Calculated properties

[rev-vdW-DF2] CdPb2As2 (space group R-3m): unit cell volume (hexagonal axes) = 403.8 Å³, number of atoms in the cell = 15
[GFN1-xTB (tight binding)] Pt: unit cell volume (4 atoms) = 69.10 Å³
[HSE] Mn2AlGaGe2 (space group Imma, orthorhombic) (remark: doubtful): unit-cell volume = 407.2 Å³, number of atoms in the cell = 24, volume per atom = 16.97 Å³
[GGA-PBEsol] β-Cu2P2O7 (space group C2/m, monoclinic): cell volume V = 243.6 Å³, number of formula units Z = 2, volume per atom = 11.07 Å³
[optB88-vdW] rock-salt ZnO: volume of the unit cell = 79.51 Å³, number of atoms in the cell = 8, volume per atom = 9.939 Å³
[r2SCAN+U] CoGeO3 (space group C2/c, monoclinic): unit-cell volume (40 atoms) = 443.6 Å³, volume per atom = 11.09 Å³
[BLYP] Mg2C3 (space group C2/m): unit cell volume (10 atoms) = 112.9 Å³
[PET-OMAD-S (machine-learned potential)] Sr3Au2Mg2P4 (space group P-3m1): unit cell volume = 248.4 Å³, number of formula units Z = 1, volume per atom = 22.58 Å³
[LAK] SrPtSi3 (space group I4mm): volume of the conventional unit cell (Z = 2) = 185.7 Å³, volume per atom = 18.57 Å³
[r2SCAN+U] SrCr2O7 (space group P4_2/nmc, tetragonal): volume of the conventional unit cell = 1194 Å³, number of formula units Z = 8, volume per atom = 14.93 Å³
[r²SCAN] Zr5Pb3Te (space group P6_3/mcm, hexagonal): unit cell volume (Z = 2) = 419.4 Å³, volume per atom = 23.30 Å³
[SOGGA] RuNiPtTi (space group F-43m): unit cell volume (16 atoms) = 216.6 Å³, volume per atom = 13.54 Å³
[r2SCAN+D3(BJ)] C2H6S2 (space group P2_12_12_1, orthorhombic): unit cell volume (Z = 4) = 446.6 Å³
[vdW-DF2] K2Si4O9 (space group P63/m): volume of the unit cell = 380.4 Å³, number of atoms in the cell = 30
[GGA-PBEsol] TaS4 (space group P4/mcc, tetragonal): unit cell volume (Z = 2) = 182.8 Å³
[r2SCAN+rVV10] Ga2TeSe (space group C2/m, monoclinic): unit cell volume (32 atoms) = 885.3 Å³
[PBE+D3(BJ)] InS (space group P6_3mc, hexagonal): unit cell volume = 420.9 Å³, number of formula units Z = 8
[GGA-PBEsol] TaAlSi (space group P2_1/m, monoclinic): volume of the unit cell = 367.1 Å³, number of atoms in the cell = 24
[GGA-PBEsol] TaNiSi3 (space group P2/m, monoclinic): volume of the conventional unit cell = 140.2 Å³, number of formula units Z = 2
[LDA] In4Bi3P (space group P-43m): volume of the unit cell (8 atoms) = 264.0 Å³, volume per atom = 33.00 Å³
[rev-vdW-DF2] LaIn2Te4 (space group R-3m, rhombohedral): unit-cell volume (hexagonal axes) = 803.0 Å³, number of atoms in the cell = 21
[r2SCAN+U] CrSbO4 (space group P2_1/c, monoclinic): volume of the conventional unit cell = 130.3 Å³, number of atoms in the cell = 12, volume per atom = 10.86 Å³
[HSE] LuO2H (space group R-3m, rhombohedral): unit cell volume (hexagonal axes) = 138.2 Å³, number of formula units Z = 3
[AM05] ScAuO2 (space group R-3m, rhombohedral): volume of the unit cell (hexagonal axes) = 164.1 Å³, number of formula units Z = 3
[GGA-PBEsol] HfZrSe4 (space group R-3m, rhombohedral): volume of the conventional unit cell (hexagonal axes) = 379.2 Å³, number of formula units Z = 3
[GGA-PBEsol] HgTi2Si2N5 (space group R-3m, rhombohedral): conventional cell volume (hexagonal axes) = 350.4 Å³, number of formula units Z = 3
[r²SCAN] PbAu2S4 (space group I4_1/a, tetragonal): unit-cell volume = 626.4 Å³, number of atoms in the cell = 28
[PET-OMat-S (machine-learned potential)] L12 LaPb3 (space group Pm-3m): unit cell volume (4 atoms) = 123.7 Å³
[PET-MAD-S 1.6 (machine-learned potential)] B2 ScCu (space group Pm-3m): unit cell volume (2 atoms) = 34.11 Å³
[MACE-MPA-0 (machine-learned potential)] MgZnO2 (space group R3m, rhombohedral): volume of the unit cell (hexagonal axes) = 147.6 Å³, number of formula units Z = 3
[PET-OMAD-S+D3(BJ) (machine-learned potential)] InGaP2 (space group Pmn2_1, orthorhombic): conventional cell volume = 175.8 Å³, number of formula units Z = 2
[HSE] FePtNi (space group I4mm, tetragonal) (remark: doubtful: it relaxed to a cell whose proportions differ from the given one's by over 8%): cell volume = 78.69 Å³, number of formula units Z = 2